{"formula": "VSeS", "sg": "R-3m", "xc": "r²SCAN+rVV10", "V 3d orbital occupancy per atom": 3.8, "occupied V 3d band center relative to the Fermi level [eV]": -2.79, "Se 4p orbital occupancy per atom": 4.4, "occupied Se 4p band center relative to the Fermi level [eV]": -3.31, "S 3p orbital occupancy per atom": 4.5, "occupied S 3p band center relative to the Fermi level [eV]": -3.67}
{"formula": "AgBi2SbTe4", "sg": "P2/m", "xc": "r²SCAN+rVV10", "Sb 5s orbital occupancy per atom": 1.9, "occupied Sb 5s band center relative to the Fermi level [eV]": -9.23, "Sb 5p orbital occupancy per atom": 3.0, "occupied Sb 5p band center relative to the Fermi level [eV]": -3.62, "Te 5s orbital occupancy per atom": 1.9, "occupied Te 5s band center relative to the Fermi level [eV]": -11.76}
{"formula": "C24H26N4O14Zn", "sg": "P-1", "xc": "r²SCAN+rVV10", "C 2p orbital occupancy per atom": 2.7, "carbon 2p band centre (filled states only, valence band top at zero) [eV]": -4.90, "O 2p orbital occupancy per atom": 4.7, "oxygen 2p band centre (filled states only, valence band top at zero) [eV]": -3.43}
{"formula": "Zr3PtO", "sg": "Cmcm", "xc": "DFT (r2SCAN)", "Zr 4d orbital occupancy per atom": 2.9, "occupied Zr 4d band center relative to the Fermi level [eV]": -2.45, "Pt 5d orbital occupancy per atom": 8.8, "occupied Pt 5d band center relative to the Fermi level [eV]": -4.27, "O 2p orbital occupancy per atom": 4.9, "occupied O 2p band center relative to the Fermi level [eV]": -7.19}
{"formula": "La6PdAg", "sg": "I4/mmm", "xc": "DFT (r2SCAN)", "Ag 4d orbital occupancy per atom": 9.7, "occupied Ag 4d band center relative to the Fermi level [eV]": -5.27}
{"formula": "Mg3NiRh2Sn3", "sg": "P-62m", "xc": "DFT (r2SCAN)", "Ni 3d orbital occupancy per atom": 9.0, "occupied Ni 3d band center relative to the Fermi level [eV]": -2.06, "Rh 4d orbital occupancy per atom": 8.7, "occupied Rh 4d band center relative to the Fermi level [eV]": -2.20, "Sn 5s orbital occupancy per atom": 1.6, "occupied Sn 5s band center relative to the Fermi level [eV]": -7.72}
{"formula": "Sc2TeO6", "sg": "P321", "xc": "DFT (r2SCAN)", "Sc 3d orbital occupancy per atom": 1.1, "scandium 3d band centre (filled states only, valence band top at zero) [eV]": -2.48, "Te 5s orbital occupancy per atom": 0.7, "tellurium 5s band centre (filled states only, valence band top at zero) [eV]": -8.82, "Te 5p orbital occupancy per atom": 1.2, "tellurium 5p band centre (filled states only, valence band top at zero) [eV]": -5.04}
{"formula": "ordered Rb1.5K0.5ThTe3", "sg": "C2/m", "xc": "r²SCAN+rVV10", "Rb 4p orbital occupancy per atom": 6.0, "rubidium 4p band centre (filled states only, valence band top at zero) [eV]": -10.99, "K 3p orbital occupancy per atom": 6.0, "potassium 3p band centre (filled states only, valence band top at zero) [eV]": -13.11, "Th 6d orbital occupancy per atom": 2.4, "Th 5f orbital occupancy per atom": 0.6}
{"formula": "Ca3Mn2WO9", "sg": "P21/c", "xc": "r²SCAN+U", "Mn 3d orbital occupancy per atom": 4.9, "manganese 3d band centre (filled states only, valence band top at zero) [eV]": -4.03, "W 5d orbital occupancy per atom": 3.0, "tungsten 5d band centre (filled states only, valence band top at zero) [eV]": -5.93, "O 2p orbital occupancy per atom": 5.1, "oxygen 2p band centre (filled states only, valence band top at zero) [eV]": -3.71}
{"formula": "K2AgFeCl6", "sg": "P21/c", "xc": "r²SCAN+U+rVV10", "Cl 3p orbital occupancy per atom": 5.6, "chlorine 3p band centre (filled states only, valence band top at zero) [eV]": -2.54}
{"formula": "ordered Mg2In2.5Ga0.5", "sg": "P-1", "xc": "DFT (r2SCAN)", "Ga 4p orbital occupancy per atom": 2.4, "occupied Ga 4p band center relative to the Fermi level [eV]": -3.06}
{"formula": "W2MoTe4Se2", "sg": "P3m1", "xc": "r²SCAN+rVV10", "Te 5p orbital occupancy per atom": 4.1, "tellurium 5p band centre (filled states only, valence band top at zero) [eV]": -3.24, "Se 4p orbital occupancy per atom": 4.3, "selenium 4p band centre (filled states only, valence band top at zero) [eV]": -3.98}
{"formula": "2H-WSe2", "xc": "r²SCAN+rVV10", "W 5d orbital occupancy per atom": 5.0, "tungsten 5d band centre (filled states only, valence band top at zero) [eV]": -3.22, "Se 4p orbital occupancy per atom": 4.2, "selenium 4p band centre (filled states only, valence band top at zero) [eV]": -3.77}
{"formula": "BaTiGe2O7", "sg": "C2", "xc": "DFT (r2SCAN)", "Ge 4p orbital occupancy per atom": 1.0, "germanium 4p band centre (filled states only, valence band top at zero) [eV]": -4.07, "O 2p orbital occupancy per atom": 5.0, "oxygen 2p band centre (filled states only, valence band top at zero) [eV]": -2.29}
{"formula": "CsUNbO6", "sg": "P21/c", "xc": "DFT (r2SCAN)", "Nb 4d orbital occupancy per atom": 2.6, "niobium 4d band centre (filled states only, valence band top at zero) [eV]": -3.07, "O 2p orbital occupancy per atom": 4.7, "oxygen 2p band centre (filled states only, valence band top at zero) [eV]": -1.99}
{"formula": "CuMnFeO4", "sg": "P4122", "xc": "r²SCAN+U", "Cu 3d orbital occupancy per atom": 9.7, "copper 3d band centre (filled states only, valence band top at zero) [eV]": -1.39, "Mn 3d orbital occupancy per atom": 4.8, "manganese 3d band centre (filled states only, valence band top at zero) [eV]": -5.14, "Fe 3d orbital occupancy per atom": 5.7, "iron 3d band centre (filled states only, valence band top at zero) [eV]": -6.84}
{"formula": "AcAuSbH", "sg": "P3m1", "xc": "DFT (r2SCAN)", "Sb 5s orbital occupancy per atom": 1.5, "antimony 5s band centre (filled states only, valence band top at zero) [eV]": -9.88, "Sb 5p orbital occupancy per atom": 3.7, "antimony 5p band centre (filled states only, valence band top at zero) [eV]": -3.04, "H 1s orbital occupancy per atom": 1.1, "hydrogen 1s band centre (filled states only, valence band top at zero) [eV]": -5.41}
{"formula": "ScZrNi", "sg": "Cm", "xc": "DFT (r2SCAN)", "Sc 3d orbital occupancy per atom": 1.8, "occupied Sc 3d band center relative to the Fermi level [eV]": -1.62, "Zr 4d orbital occupancy per atom": 3.2, "occupied Zr 4d band center relative to the Fermi level [eV]": -1.76, "Ni 3d orbital occupancy per atom": 8.8, "occupied Ni 3d band center relative to the Fermi level [eV]": -2.41}
{"formula": "NiRhPtZn", "sg": "I-4m2", "xc": "DFT (r2SCAN)", "Ni 3d orbital occupancy per atom": 8.7, "occupied Ni 3d band center relative to the Fermi level [eV]": -2.25, "Rh 4d orbital occupancy per atom": 8.5, "occupied Rh 4d band center relative to the Fermi level [eV]": -2.37, "Pt 5d orbital occupancy per atom": 9.2, "occupied Pt 5d band center relative to the Fermi level [eV]": -3.44}
{"formula": "LaMgGe2", "sg": "I41/amd", "xc": "DFT (r2SCAN)", "Ge 4p orbital occupancy per atom": 3.1, "occupied Ge 4p band center relative to the Fermi level [eV]": -3.16}
{"formula": "AgC4PN4F2", "sg": "Pbcm", "xc": "DFT (r2SCAN)", "N 2p orbital occupancy per atom": 3.5, "nitrogen 2p band centre (filled states only, valence band top at zero) [eV]": -3.59, "F 2p orbital occupancy per atom": 5.4, "fluorine 2p band centre (filled states only, valence band top at zero) [eV]": -5.14}
{"formula": "LaZnFeSnO6", "sg": "Pc", "xc": "r²SCAN+U", "La 5d orbital occupancy per atom": 1.2, "lanthanum 5d band centre (filled states only, valence band top at zero) [eV]": -2.74, "La 4f orbital occupancy per atom": 0.2, "lanthanum 4f band centre (filled states only, valence band top at zero) [eV]": -1.77, "Zn 3d orbital occupancy per atom": 9.9, "zinc 3d band centre (filled states only, valence band top at zero) [eV]": -4.67}
{"formula": "CsBiCuBr6", "sg": "P1", "xc": "r²SCAN+U+rVV10", "Cs 5p orbital occupancy per atom": 6.0, "cesium 5p band centre (filled states only, valence band top at zero) [eV]": -7.02, "Bi 6s orbital occupancy per atom": 2.0, "bismuth 6s band centre (filled states only, valence band top at zero) [eV]": -9.50, "Bi 6p orbital occupancy per atom": 2.0, "Cu 3d orbital occupancy per atom": 9.5}
{"formula": "Cs3SbBr6", "sg": "P42/m", "xc": "r²SCAN+rVV10", "Cs 5p orbital occupancy per atom": 6.0, "cesium 5p band centre (filled states only, valence band top at zero) [eV]": -7.30, "Sb 5s orbital occupancy per atom": 2.0, "antimony 5s band centre (filled states only, valence band top at zero) [eV]": -7.39, "Sb 5p orbital occupancy per atom": 2.1, "Br 4p orbital occupancy per atom": 5.6}